Simulation summary

barium chromium nitride Ba<sub>3</sub>CrN<sub>3</sub> [P6<sub>3</sub>/m], (0001)-oriented surface, outermost layer Ba<sub>3</sub>CrN<sub>3</sub>, subsurface Ba<sub>3</sub>CrN<sub>3</sub> by r2SCAN → outward relaxation of surface Ba atoms relative to the slab center 0.01 angstrom, outward relaxation of surface Cr atoms relative to the slab center -0.18 angstrom, outward relaxation of surface N atoms relative to the slab center -0.15 angstrom
calcium iron oxide CaFe<sub>2</sub>O<sub>4</sub> [Pnma], (101)-oriented surface, outermost layer O (out of FeO), subsurface O, Fe (out of FeO) and Ca by r²SCAN+U → outward relaxation of surface O atoms relative to the slab center -0.23 angstrom
SmCs3P2S8(100) slab [No. 14], top layer Cs, then S by r²SCAN+rVV10 → outward relaxation of surface Cs atoms relative to the slab center -0.28 angstrom
TcSbO<sub>2</sub>F<sub>8</sub> (010) surface [P2<sub>1</sub>/c], outermost layer half a layer of O<sub>2</sub>F<sub>2</sub>, subsurface Tc, 2 F, F, 2 F, SbOF<sub>2</sub>, SbOF<sub>2</sub>, 2 F, F, 2 F, Tc, O<sub>2</sub>F<sub>2</sub> and Tc by r²SCAN+rVV10 → outward relaxation of surface F atoms relative to the slab center 0.02 angstrom, outward relaxation of surface O atoms relative to the slab center -0.31 angstrom
LaB<sub>2</sub>C<sub>2</sub> (100) surface [P4/mbm], outermost layer half a layer of La, subsurface B by r2SCAN → outward relaxation of surface La atoms relative to the slab center -0.14 angstrom
MgBeSi<sub>2</sub>P<sub>4</sub> (100) surface [I-4], outermost layer 2 P, subsurface MgBeSi<sub>2</sub> by r2SCAN → outward relaxation of surface P atoms relative to the slab center -0.15 angstrom
copper silicide Cu<sub>3</sub>Si [Pmmn], (001)-oriented surface, outermost layer Cu, subsurface Si by r2SCAN → outward relaxation of surface Cu atoms relative to the slab center -0.15 angstrom
HoAgPb intermetallic [P6<sub>3</sub>mc], (10-10)-oriented surface, outermost layer half a layer of Ho, subsurface AgPb by r2SCAN → outward relaxation of surface Ho atoms relative to the slab center -0.61 angstrom
Sr2CaBN3 [P4/mmm], (110) surface, ending in Sr2CaBN3 over Sr2CaBN3 by r2SCAN → outward relaxation of surface Ca atoms relative to the slab center -0.32 angstrom, outward relaxation of surface B atoms relative to the slab center 0.03 angstrom, outward relaxation of surface Sr atoms relative to the slab center 0.09 angstrom
strontium tungsten oxide Sr<sub>3</sub>W<sub>2</sub>O<sub>9</sub> [C2/c], (10-2)-oriented surface, outermost layer O, subsurface O and O by r2SCAN → outward relaxation of surface O atoms relative to the slab center 0.22 angstrom
titanium vanadium carbide Ti<sub>2</sub>V<sub>2</sub>C<sub>3</sub> [C2/m], (100)-oriented surface, outermost layer half a layer of C, subsurface Ti by r2SCAN → outward relaxation of surface C atoms relative to the slab center -0.16 angstrom
Sr<sub>2</sub>Sn(OH)<sub>8</sub> (100) surface [P2<sub>1</sub>/c], outermost layer H (out of OH), subsurface O, H, O (out of OH) and Sr by r2SCAN → outward relaxation of surface H atoms relative to the slab center 0.23 angstrom